First-principles data

YSc2AlN4 (#166), (10-10) plane strained biaxially by -1.6%
functional: hybrid DFT (HSE06)
lowest optical phonon at the zone centre (negative if imaginary): 141.5 cm⁻¹

alpha-cristobalite SiO2 (#92), (001) plane strained biaxially by +0.5%
functional: DFT-PBEsol
lowest optical phonon at the zone centre (negative if imaginary): 40.24 cm⁻¹

ordered MgBr0.5I1.5 (#6), uniaxial strain ∥ [010]: +3%
functional: rVV10
lowest optical phonon at the zone centre (negative if imaginary): 58.25 cm⁻¹

GaAlP2 (Pmc21)
functional: DFT-PBEsol
lowest optical phonon at the zone centre (negative if imaginary): 73.46 cm⁻¹
mean lattice thermal conductivity at 300 K: 42.46 W/(m K)
mean lattice thermal conductivity at 300 K with a single isotope of each element: 43.27 W/(m K)